First-principles data

At the r2SCAN+rVV10 level, Tl2Cd(CO3)2 [R-3m, #166] shows a VB1–VB2 splitting of 0.05 eV. At the r2SCAN+rVV10 level, MgTe [I4/m, #87] shows a VB1–VB2 splitting of 0.10 eV. At the r2SCAN meta-GGA level, MgHfF6 [Fm-3m, #225] shows a VB1–VB2 splitting of 0.00 eV. According to r2SCAN+rVV10, C7H12Cl2O [P-1, #2] has a VB1–VB2 splitting of 0.01 eV. At the r2SCAN+rVV10 level, Tl3InO3 [P2_1/m, #11] shows a VB1–VB2 splitting of 0.00 eV. According to r2SCAN meta-GGA, KLiGa2H8 [R-3] has a VB1–VB2 splitting of 0.14 eV. At the r2SCAN+rVV10 level, C24H34N2O12 [P-1, #2] shows a VB1–VB2 splitting of 0.21 eV. According to r2SCAN meta-GGA, La2TaON3 [Immm, #71] has a VB1–VB2 splitting of 0.01 eV. According to r2SCAN+rVV10, C6H11N3O3 [P2_1, #4] has a VB1–VB2 splitting of 0.00 eV. According to r2SCAN+rVV10, Cs2LiCaBr5 [Cmc21] has a VB1–VB2 splitting of 0.00 eV. According to r2SCAN+rVV10, RbGaHfSe3 [P2_1/m, #11] has a VB1–VB2 splitting of 1.08 eV. According to r2SCAN meta-GGA, Y2InSbO7 [Imma, #74] has a VB1–VB2 splitting of 0.41 eV. According to r2SCAN+rVV10, Cs2DyErSe4 [P-3m1] has a VB1–VB2 splitting of 0.00 eV. At the r2SCAN meta-GGA level, YCuMo2O8 [P1, #1] shows a VB1–VB2 splitting of 0.65 eV. According to r2SCAN meta-GGA, Al4SiO8 [C2/m, #12] has a VB1–VB2 splitting of 0.42 eV. At the r2SCAN meta-GGA level, TlTbW2O8 [C2/c] shows a VB1–VB2 splitting of 0.09 eV. At the r2SCAN+rVV10 level, RbTlCaBr6 [P-31c, #163] shows a VB1–VB2 splitting of 0.00 eV. At the r2SCAN meta-GGA level, FePSe [P2_1/c, #14] shows a VB1–VB2 splitting of 0.00 eV. At the r2SCAN+rVV10 level, C30H24N4O2 [P1, #1] shows a VB1–VB2 splitting of 0.47 eV. At the r2SCAN meta-GGA level, Na3Dy2HoS6 [C2/m, #12] shows a VB1–VB2 splitting of 0.00 eV. According to r2SCAN+rVV10, Sc2Te3 [R-3m] has a VB1–VB2 splitting of 0.00 eV. According to r2SCAN+rVV10, C3H12N12O3 [P-1, #2] has a VB1–VB2 splitting of 0.00 eV. According to r2SCAN meta-GGA, Ca2OClF [C2/m, #12] has a VB1–VB2 splitting of 0.00 eV. At the r2SCAN+rVV10 level, Rb2K2HgBi2 [R-3m, #166] shows a VB1–VB2 splitting of 0.00 eV.